Simulation summary

## CuC4ONH7Cl (C2/m)
r²SCAN+rVV10 results
elastic constant C46: 3.5 GPa

## C4H7NO2S (P2_12_12_1)
r²SCAN+rVV10 results
elastic constant C44: 11.9 GPa
elastic constant C55: 9.5 GPa
elastic constant C66: 8.0 GPa

## KTl2F7 (Cmmm)
r2SCAN meta-GGA results
elastic constant C44: 0.2 GPa
elastic constant C55: 8.9 GPa
elastic constant C66: 18.0 GPa

## BaCoNiAs2 (I-4m2)
r2SCAN meta-GGA results
elastic constant C11: 143 GPa
elastic constant C12: 19.5 GPa
elastic constant C13: 59.6 GPa
elastic constant C33: 92.8 GPa
elastic constant C44: 45.2 GPa
elastic constant C66: 36.6 GPa